Simulation summary

SrPtGe (P-6m2, #187) | r2SCAN | imaginary part of the interband dielectric function at 3 eV: 5.0 | imaginary part of the interband dielectric function at 5 eV: 5.2
ScMgCu (P-62m, #189) | r2SCAN | imaginary part of the interband dielectric function at 3 eV: 6.4 | imaginary part of the interband dielectric function at 5 eV: 6.1
BaMgPt₂In (I-4m2, #119) | r2SCAN | imaginary part of the interband dielectric function at 3 eV: 10 | imaginary part of the interband dielectric function at 5 eV: 4.3
CaY₂Te₃ (P-3m1, #164) | r2SCAN+rVV10 | imaginary part of the interband dielectric function at 3 eV: 1.5 | imaginary part of the interband dielectric function at 5 eV: 8.1
CrRhGa₂ (Fm-3m, #225) | r2SCAN | imaginary part of the interband dielectric function at 0.5 eV: 19 | imaginary part of the interband dielectric function at 0.75 eV: 23 | imaginary part of the interband dielectric function at 1 eV: 22 | imaginary part of the interband dielectric function at 1.25 eV: 19 | imaginary part of the interband dielectric function at 1.5 eV: 16 | imaginary part of the interband dielectric function at 2 eV: 17
DyZnIn (P63/mmc) | r2SCAN | imaginary part of the interband dielectric function at 0.5 eV: 91 | imaginary part of the interband dielectric function at 0.75 eV: 24 | imaginary part of the interband dielectric function at 1 eV: 15 | imaginary part of the interband dielectric function at 1.25 eV: 22 | imaginary part of the interband dielectric function at 1.5 eV: 24 | imaginary part of the interband dielectric function at 2 eV: 11
MnTe2 (R-3m) | r2SCAN+rVV10 | imaginary part of the interband dielectric function at 0.5 eV: 27 | imaginary part of the interband dielectric function at 0.75 eV: 21 | imaginary part of the interband dielectric function at 1 eV: 16 | imaginary part of the interband dielectric function at 1.25 eV: 18 | imaginary part of the interband dielectric function at 1.5 eV: 14 | imaginary part of the interband dielectric function at 2 eV: 12
Zr₃Zn₂Ga₄ (C2/m, #12) | r2SCAN | imaginary part of the interband dielectric function at 0.5 eV: 57 | imaginary part of the interband dielectric function at 0.75 eV: 29 | imaginary part of the interband dielectric function at 1 eV: 23 | imaginary part of the interband dielectric function at 1.25 eV: 23 | imaginary part of the interband dielectric function at 1.5 eV: 23 | imaginary part of the interband dielectric function at 2 eV: 18
CaIrGa4 (Cmcm) | r2SCAN | imaginary part of the interband dielectric function at 0.5 eV: 95 | imaginary part of the interband dielectric function at 0.75 eV: 65 | imaginary part of the interband dielectric function at 1 eV: 47 | imaginary part of the interband dielectric function at 1.25 eV: 33 | imaginary part of the interband dielectric function at 1.5 eV: 27 | imaginary part of the interband dielectric function at 2 eV: 19
La2Rh3IrSi4 (P-4m2) | r2SCAN | imaginary part of the interband dielectric function at 0.5 eV: 47 | imaginary part of the interband dielectric function at 0.75 eV: 53 | imaginary part of the interband dielectric function at 1 eV: 39 | imaginary part of the interband dielectric function at 1.25 eV: 24 | imaginary part of the interband dielectric function at 1.5 eV: 18 | imaginary part of the interband dielectric function at 2 eV: 14
ZrTa₂Mn₃ (P4/mmm, #123) | r2SCAN | imaginary part of the interband dielectric function at 3 eV: 27 | imaginary part of the interband dielectric function at 5 eV: 13
Mn₂PdS₄ (Fd-3m, #227) | r2SCAN | imaginary part of the interband dielectric function at 3 eV: 11 | imaginary part of the interband dielectric function at 5 eV: 4.9
Pd₃SbAs (C2/m, #12) | r2SCAN | imaginary part of the interband dielectric function at 0.5 eV: 80 | imaginary part of the interband dielectric function at 0.75 eV: 53 | imaginary part of the interband dielectric function at 1 eV: 45 | imaginary part of the interband dielectric function at 1.25 eV: 39 | imaginary part of the interband dielectric function at 1.5 eV: 33 | imaginary part of the interband dielectric function at 2 eV: 19
TaAl₃ (tantalum trialuminide) (Pmmn, #59) | r2SCAN | imaginary part of the interband dielectric function at 0.5 eV: 20 | imaginary part of the interband dielectric function at 0.75 eV: 21 | imaginary part of the interband dielectric function at 1 eV: 22 | imaginary part of the interband dielectric function at 1.25 eV: 23 | imaginary part of the interband dielectric function at 1.5 eV: 24 | imaginary part of the interband dielectric function at 2 eV: 27
Hf₄GaSi (P4/mcc, #124) | r2SCAN | imaginary part of the interband dielectric function at 3 eV: 14 | imaginary part of the interband dielectric function at 5 eV: 7.6
Sc₈CN₃S₃ (R-3m, #166) | r2SCAN | imaginary part of the interband dielectric function at 0.5 eV: 38 | imaginary part of the interband dielectric function at 0.75 eV: 15 | imaginary part of the interband dielectric function at 1 eV: 9.0 | imaginary part of the interband dielectric function at 1.25 eV: 4.5 | imaginary part of the interband dielectric function at 1.5 eV: 4.5 | imaginary part of the interband dielectric function at 2 eV: 4.4
CaCu3Zn2 (Cmcm) | r2SCAN | imaginary part of the interband dielectric function at 0.5 eV: 90 | imaginary part of the interband dielectric function at 0.75 eV: 50 | imaginary part of the interband dielectric function at 1 eV: 43 | imaginary part of the interband dielectric function at 1.25 eV: 37 | imaginary part of the interband dielectric function at 1.5 eV: 26 | imaginary part of the interband dielectric function at 2 eV: 13
Ni2PdGa2 (P4/mbm) | r2SCAN | imaginary part of the interband dielectric function at 0.5 eV: 43 | imaginary part of the interband dielectric function at 0.75 eV: 38 | imaginary part of the interband dielectric function at 1 eV: 36 | imaginary part of the interband dielectric function at 1.25 eV: 29 | imaginary part of the interband dielectric function at 1.5 eV: 19 | imaginary part of the interband dielectric function at 2 eV: 12
Hf₃Ni₂CuZn₃ (P-62m, #189) | r2SCAN | imaginary part of the interband dielectric function at 3 eV: 15 | imaginary part of the interband dielectric function at 5 eV: 8.0
Zr₂VMn₃ (P6₃/mmc, #194) | r2SCAN | imaginary part of the interband dielectric function at 0.5 eV: 80 | imaginary part of the interband dielectric function at 0.75 eV: 41 | imaginary part of the interband dielectric function at 1 eV: 32 | imaginary part of the interband dielectric function at 1.25 eV: 31 | imaginary part of the interband dielectric function at 1.5 eV: 26 | imaginary part of the interband dielectric function at 2 eV: 24
Ta₃Nb₃Pd₂ (C2/m, #12) | r2SCAN | imaginary part of the interband dielectric function at 0.5 eV: 101 | imaginary part of the interband dielectric function at 0.75 eV: 65 | imaginary part of the interband dielectric function at 1 eV: 53 | imaginary part of the interband dielectric function at 1.25 eV: 43 | imaginary part of the interband dielectric function at 1.5 eV: 36 | imaginary part of the interband dielectric function at 2 eV: 28
Mg₂Pd₄Cu₃ (C2/m, #12) | r2SCAN | imaginary part of the interband dielectric function at 0.5 eV: 71 | imaginary part of the interband dielectric function at 0.75 eV: 28 | imaginary part of the interband dielectric function at 1 eV: 22 | imaginary part of the interband dielectric function at 1.25 eV: 19 | imaginary part of the interband dielectric function at 1.5 eV: 18 | imaginary part of the interband dielectric function at 2 eV: 14
V₃MnFe₂ (P4/mmm, #123) | r2SCAN | imaginary part of the interband dielectric function at 0.5 eV: 85 | imaginary part of the interband dielectric function at 0.75 eV: 48 | imaginary part of the interband dielectric function at 1 eV: 25 | imaginary part of the interband dielectric function at 1.25 eV: 20 | imaginary part of the interband dielectric function at 1.5 eV: 19 | imaginary part of the interband dielectric function at 2 eV: 17
Pr2Pt2In (P4/mbm) | r2SCAN | imaginary part of the interband dielectric function at 3 eV: 15 | imaginary part of the interband dielectric function at 5 eV: 6.4